Simulation summary

Compound	Space group	Method	Result
CsGeIO₆	P312	GGA-PBEsol	unit cell volume 150.9 Å³; number of atoms in the cell 9; volume per atom 16.77 Å³
F₂NRu	C2/c	r2SCAN+rVV10	unit cell volume 727.0 Å³; number of formula units Z 16
Cr₅Mn₂O₁₂Sb	P3̄m1	r²SCAN	unit cell volume (Z = 2) 433.2 Å³; volume per atom 10.83 Å³
RbAcTiSe4	P21/m	r2SCAN+rVV10	unit cell volume (14 atoms) 447.0 Å³; volume per atom 31.93 Å³
NaCuO2	P4/mmm	SevenNet-l3i5 (machine-learned potential)	unit cell volume 46.47 Å³; number of formula units Z 1
Co₅CrO₈	R3̄m	PBE+U	unit cell volume (hexagonal axes, 42 atoms) 416.6 Å³
nickel monoboride (NiB)	Pnma	revTPSS	unit cell volume (8 atoms) 62.72 Å³
Ga4PAsSb2	Pm	PET-OMat-S (machine-learned potential)	unit cell volume 207.4 Å³; number of atoms in the cell 8; volume per atom 25.92 Å³
H₆LaNaRu	F4̄3m	r²SCAN	unit cell volume 387.7 Å³; number of atoms in the cell 36
AlB2N2P	P3m1	r²SCAN	unit cell volume 56.53 Å³; number of formula units Z 1
Ba₂MgSb₂	Cmc2₁	r2SCAN+rVV10	unit cell volume 762.0 Å³; number of formula units Z 4
palladium hexafluoroantimonate (PdSb₂F₁₂)	P1̄	r2SCAN+rVV10	unit cell volume 204.9 Å³; number of atoms in the cell 15